Within r2SCAN, MnPdPtAl (space group F-43m) is found to have a cell volume of 233.6 Å³ and a number of atoms in the cell of 16.

Within N12, AgCd₂AlSe₄ (space group I-42m, tetragonal) is found to have a cell volume (Z = 2) of 420.8 Å³.

CaHfPb₂O₆ (space group P4mm, tetragonal) was studied in PBEsol, where its cell volume equals 146.0 Å³ and its number of atoms in the cell equals 10.

MoNb₆Pd (space group I4/mmm, tetragonal) was studied in PBEsol, where its cell volume (16 atoms) equals 270.2 Å³ and its volume per atom equals 16.89 Å³.

Au₂Cu (space group C2/m, monoclinic) was studied in HSE06, where its cell volume (6 atoms) equals 94.40 Å³.

Ti₄CuAg (space group Cmmm, orthorhombic) was studied in HISS+SOC, where its cell volume equals 193.8 Å³ and its number of atoms in the cell equals 12.

Within r2SCAN, Pd₅In₂Al (space group Pbam, orthorhombic) is found to have a cell volume (Z = 2) of 254.7 Å³.

Within MACE-MPA-0 (machine-learned potential), Ga (space group Cmcm, orthorhombic) is found to have a cell volume (4 atoms) of 76.30 Å³ and a volume per atom of 19.08 Å³.

Within r2SCAN, Sr₂In₃N₂ (space group Immm, orthorhombic) is found to have a cell volume (Z = 22) of 3256 Å³.

Hf4Zn2In5 (space group P2/m) was studied in PET-OMat-S (machine-learned potential), where its cell volume equals 228.9 Å³, its number of atoms in the cell equals 11 and its volume per atom equals 20.81 Å³.

ScTaCd₂As₂ (space group F222, orthorhombic) was studied in PBEsol, where its cell volume equals 441.9 Å³, its number of formula units Z equals 4 and its volume per atom equals 18.41 Å³.

Nb₅Mo (space group P4/mmm, tetragonal) was studied in PET-MAD-S 1.6 (machine-learned potential), where its cell volume equals 106.8 Å³ and its number of atoms in the cell equals 6.

YPt₂P₂ (space group P4/nmm, tetragonal) was studied in rMS-RPBEl, where its cell volume equals 169.8 Å³ and its number of formula units Z equals 2.

Within PBE, Y₃ScIn₄ (space group Im-3m, cubic) is found to have a cell volume (16 atoms) of 412.2 Å³.

Within SevenNet-l3i5 (machine-learned potential), SrMg₂Ti₂O₇ (space group Cm, monoclinic) is found to have a cell volume of 561.4 Å³ and a number of formula units Z of 4.

Within PBE, VB (space group Fm-3m) is found to have a cell volume of 78.48 Å³ and a number of formula units Z of 4.